| Formula | Space group | System | Method | Remark | Result |
|---|---|---|---|---|---|
| Cs4(CN)Br3 | R3m, rhombohedral | - | r²SCAN | - | crystallographic density Dx 3.41 g/cm³; E_compound − E_competing phases 40 meV per atom; cohesive energy 3.59 eV/atom |
| Ba3CeRu2O9 | P63/mmc | - | r²SCAN | has imaginary modes | phonon ω_min (imaginary modes negative) -507 1/cm |
| Ba2InP2 | Cmc21 | +1.5% biaxial strain in the (001) plane, other dimensions held | MVS | doubtful | N(E) within ~0.2 eV of EF 0.285 states/eV per atom |
| RbBiO2 | C2/c | at 300 K | r²SCAN | - | a-axis phonon thermal conductivity κph 2.0 W/(m·K); κL along b 0.91 W/(m·K); c-axis lattice thermal conductivity 3.2 W/(m·K) |
| BaZn2SnSi | I4mm, tetragonal | - | r²SCAN | - | average atomic basin volume of barium from Bader analysis 26.2 Å³; average atomic basin volume of zinc from Bader analysis 18.0 Å³; average atomic basin volume of tin from Bader analysis 29.0 Å³; average atomic basin volume of silicon from Bader analysis 24.3 Å³ |
| TiMnCo2 | P4/mmm, tetragonal | - | r²SCAN | - | resistivity–mean free path product along the worst axis 28.5 ×10⁻¹⁶ Ω m²; spin polarization of the current 68 % |
| SrMo2O4 | I41/amd | - | r²SCAN+U | - | crystallographic density Dx 5.64 g/cm³; E_compound − E_competing phases 46 meV per atom |
| FeCoIr3 | R3m, rhombohedral | - | r²SCAN | - | Fe 3d partial density of states at the Fermi level per eV per Fe atom 0.73; Co 3d partial density of states at the Fermi level per eV per Co atom 1.13; Ir 5d partial density of states at the Fermi level per eV per Ir atom 0.85 |
| PbZrO3 | R-3c, rhombohedral | p-type conduction | HSE06 with spin–orbit coupling | - | Seebeck coefficient (1e+18 cm⁻³ doping, 900 K) 706 μV K⁻¹; Seebeck coefficient (1e+19 cm⁻³ doping, 900 K) 508 μV K⁻¹; Seebeck coefficient (1e+20 cm⁻³ doping, 900 K) 313 μV K⁻¹; Seebeck coefficient (1e+21 cm⁻³ doping, 900 K) 138 μV K⁻¹ |
| half-Heusler NbIrGe | F-43m, cubic | CB electrons | r²SCAN with spin–orbit coupling | The undoped crystal's own electrons and holes change the coefficient by 10 μV/K or more up to 10¹⁸ per cm³ at 900 K, and the second set's often at heavier doping and lower temperature too. Those values hang on the gap, and on giving electrons and holes the same relaxation time. HSE06 gives these bands a gap of 1.27 eV | Seebeck coefficient (1e+18 cm⁻³ doping, 300 K) -426 μV K⁻¹; Seebeck coefficient (1e+19 cm⁻³ doping, 300 K) -234 μV K⁻¹; Seebeck coefficient (1e+20 cm⁻³ doping, 300 K) -83 μV K⁻¹; Seebeck coefficient (1e+21 cm⁻³ doping, 300 K) -26 μV K⁻¹ |
| Mn2CoO6 | P-31m, trigonal | free-standing 2D crystal, 1 ML | rev-vdW-DF2+SOC | doubtful: the run may have ended in a false, metastable or unconverged electronic or spin state | valence band maximum below the vacuum level 7.8 eV |
| BaNb5O13 | Pbcm, orthorhombic | - | r²SCAN | - | average atomic basin volume of barium from Bader analysis 25.9 Å³; average atomic basin volume of niobium from Bader analysis 9.4 Å³; average atomic basin volume of oxygen from Bader analysis 14.0 Å³ |
| Cs2BaIn2Br6 | C2/m | - | r²SCAN+rVV10 | - | formation energy per atom -1.6 eV/atom |
| Sc3Rh2Ga4 | C2/m, monoclinic | - | r²SCAN | - | zz component of the Rh electric-field-gradient tensor in its principal axis system 11.1 ×10²¹ V/m²; asymmetry parameter of the electric field gradient at Rh 0.21 |
| SrSn4Se8 | R-3m | - | r²SCAN+rVV10 | - | mean atoms-in-molecules (AIM) charge on Sr 1.53 e; mean atoms-in-molecules (AIM) charge on Sn 1.27 e; mean atoms-in-molecules (AIM) charge on Se -0.82 e |
| KAlH4P4O14 | P-1 | - | r²SCAN+rVV10 and r²SCAN | - | αe 2.26; Eb (electron polaron) 195 meV; electron polaron effective mass 0.82 mₑ; Fröhlich polaron coupling constant for holes 6.93; effective LO phonon energy ħω_LO 84 meV |
| YHfGa3 | Cmcm, orthorhombic | - | r²SCAN | - | Ga 4p PDOS per atom integrated over occupied states 2.4; centroid of the occupied Ga 4p PDOS (EF = 0) -2.88 eV |
| ZnTiO3 | Cmc21, orthorhombic | - | r²SCAN | - | electron band mass 3.10 mₑ |
| Sc5CSe5 | C2/m, monoclinic | - | r²SCAN | - | color coordinate L* 63; CIE a* 0.00; b* -3; colour coordinate C* (CIELAB) 3 |
| P63/mmc Lu(10-10)/I-42d SiO2(110) Schottky contact | - | - | r²SCAN+rVV10 with HSE06 band edges | this method failed a lab check: a barrier's change between two metals on one substrate | electron injection barrier 2.29 eV; hole injection barrier 5.54 eV |
| ThPSe | P4/nmm | - | r²SCAN | - | Re(ε) at 633 nm 5.9; absorptive part ε2 of the complex permittivity for 633 nm light 3.3 |
| Na4HgP2 | R-3m, rhombohedral | sodium vacancy (V_Na), 6c position, (x, y, z) = (0, 0, 0.4) | r²SCAN+rVV10 with HSE06 band edges | further charges may be stable | number of unpaired spins in charge state 0 1; number of unpaired spins in charge state -1 0.00 |
| Ca2Ir2Ge2C | C2/m | - | r²SCAN | - | formation energy per atom -0.6 eV/atom |
| Mo2Ru3Co2 | P3m1, trigonal | tungsten replacing molybdenum (W_Mo) (site 2 of 4), dopant: W, 25% | HSE | - | N(E) within ~0.4 eV of EF 0.575 states/eV per atom; spin polarization P close to the Fermi level -4.60 %; M_tot per cell 9.053 μB; largest single-site spin moment (m_max) 2.292 μB |
| melilite Sr2CoGe2O7 | - | - | r²SCAN+U and HSE06 | - | total (electronic + ionic) dielectric constant 9 |
| Mg4Nb2O9 | P-3c1, trigonal | aluminum replacing magnesium (Al_Mg), crystallographic site 4d, x/a = 1/3, y/b = 2/3, z/c = 0.31 | r²SCAN with HSE06 band edges | further charges may be stable | ZPL energy for hole capture by the 0 charge state 4.25 eV; lattice relaxation energy for hole capture by the 0 charge state 1.06 eV; mean phonon energy Eph for capture of a hole by the 0 charge state 73 meV; lower-bound Huang-Rhys factor for capture of a hole by the defect with charge 0 14.5; classical NMP hole-capture barrier (initial charge state 0) 2.41 eV; peak emission energy Eem for hole capture at charge 0 (if radiative) 3.19 eV |
| Li2MgCrF6 | P1, triclinic | - | r²SCAN+U | - | E above hull 55 meV per atom; crystallographic density Dx 3.20 g/cm³ |
| Rb2SeI2Cl4 | I4/m | I vacancy, in equilibrium with the phases into which the crystal would decompose | r²SCAN+rVV10 with HSE06 band edges | - | formation energy at the VBM for charge state +1 -0.11 eV; formation energy at the VBM for charge state 0 0.70 eV; formation energy at the VBM for charge state -1 2.23 eV |
| Fe6TlSn | P4/mmm | spins alternating (100) planes | GGA-PBEsol | - | crystallographic density Dx 10.37 g/cm³; mean NN distance 2.524 angstrom |
| KBaCeTaO6 | F-43m, cubic | - | r²SCAN | - | self-trapping energy EST for electrons 0.80 eV; self-trapped electron level depth 1.43 eV; self-trapping energy of a metal- or metalloid-centered electron polaron 0.80 eV |
| CsYCdCl6 | P312, trigonal | - | r²SCAN+rVV10 | - | n-type DOS effective mass 0.87 mₑ; conduction band effective density of states Nc at 300 K 2e+19 cm^-3; energy difference between the first and second conduction bands 1.00 eV; hole effective mass 11 mₑ; valence-band density-of-states effective mass 15 mₑ; effective DOS Nv (T = 300 K) 1.4e+21 cm^-3 |
| Co3Pd4Ni | P-6m2, hexagonal | - | GGA-PBEsol | - | C13 139.8 GPa; C33 355.1 GPa; C44 59.20 GPa; largest single-site spin moment (m_max) 2.028 μB; Poisson's ratio νH in the Hill approximation 0.339 |